DFT results

At the LDA level, HfSSe [#156] shows a unit cell volume of 66.07 Å³ and a number of formula units Z of 1. According to r²SCAN, H6NaRuSc [#216] has a unit cell volume of 305.1 Å³, a number of atoms in the cell of 36 and a volume per atom of 8.475 Å³. According to r²SCAN, BBr2Cd2O3Rb [#155] has a unit cell volume (hexagonal axes, Z = 3) of 739.7 Å³. At the r²SCAN+D3(BJ) level, AgCa2Pd2 [#12] shows a unit cell volume of 212.9 Å³ and a number of atoms in the cell of 10. At the GGA-PBEsol level, IO2SbZn [#11] shows a unit cell volume of 202.9 Å³, a number of formula units Z of 2 and a volume per atom of 20.29 Å³. At the LDA level, F6HfMg [#225] shows a unit cell volume (Z = 4) of 483.7 Å³. According to r²SCAN, As3Ge4Ru3 [#166] has a unit cell volume (hexagonal axes) of 975.6 Å³, a number of formula units Z of 6 and a volume per atom of 16.26 Å³. According to PET-OMat-S (machine-learned potential), Hf4PtSi3 [#6] has a unit cell volume (8 atoms) of 143.2 Å³. According to r²SCAN, CoIn2La6 [#38] has a unit cell volume (18 atoms) of 566.8 Å³. At the GGA-PBEsol level, Cd5MgSeTe5 [#156] shows a unit cell volume (Z = 1) of 396.1 Å³. According to GGA-PBEsol, Lu2Si2O7 [C2/m] has a unit cell volume (Z = 2) of 275.1 Å³. According to HSE06+D3, B2FHMgO4 [#14] has a unit cell volume of 270.4 Å³ and a number of atoms in the cell of 36.